Computed values

Compound, Space group, Method, Result
LaZnAl, "Imm2, no. 44", N12, unit-cell volume (Z = 4) 269.5 Å³
fluorite-type SnO2, Fm-3m, DFT (r2SCAN), unit cell volume (12 atoms) 129.4 Å³